DFT results

At the PET-OMAD-S+D3(BJ) (machine-learned potential) level, P substituting for Sb (site 2 of 4) in In4AlAsSb4 (Imm2) (1 in 12) shows a substitution energy of -0.28 eV.
At the GGA-PBEsol level, substitutional As on the Ge site (next to 4 Si) in GeSi3 (Pm) (1 in 8) shows a substitution energy of 0.28 eV.
At the r2SCAN+SOC level, Sr substituting for K (next to 4 K, 3 Mg and 4 Sn) in K4MgCdSn2 (P-6m2) (1 in 16) (remark: doubtful: it includes the strain energy of another functional's geometry) shows a substitution energy of -0.39 eV.
At the PET-MAD-S 1.6 (machine-learned potential) level, substitutional Ta on the Nb site (12-fold site) in Nb5Te4 (I4/m) (1 in 15) shows a substitution energy of 0.15 eV.
At the LDA level, Ta substituting for Zr (8-fold site) in Zr4MnRh3 (P4/mmm) (1 in 16) (remark: doubtful: it includes the strain energy of another functional's geometry) shows a substitution energy of 1.09 eV.
According to GGA-PBEsol, substitutional Na on the Ca site in CaCuBN (P4/nmm) (1 in 8) has a substitution energy of 2.19 eV.
At the PET-OMat-S (machine-learned potential) level, substitutional Pb on the Sb site in Zr5TaSb2 (C2/c) (1 in 8) shows a substitution energy of 1.20 eV.
At the vdW-DF3-opt2 level, substitutional Al on the Ga site in Mo3GaSe3 (P6_3/m) (1 in 4) (remark: doubtful: it includes the strain energy of another functional's geometry) shows a substitution energy of 0.60 eV.
According to r2SCAN+rVV10, substitutional Br on the O site in Sn2OF5 (C2/m) (1 in 4) has a substitution energy of 4.76 eV.
At the HSE06 level, substitutional As on the Si site (site 7 of 10) in SnGeSi10 (Pmm2) (1 in 20) (remark: doubtful: it includes the strain energy of another functional's geometry) shows a substitution energy of 0.51 eV.
At the r²SCAN level, P substituting for Se (site 1 of 3) in Pb4Sn3S4Se3 (Cm) (1 in 9) (remark: doubtful: it includes the strain energy of another functional's geometry) shows a substitution energy of 1.50 eV.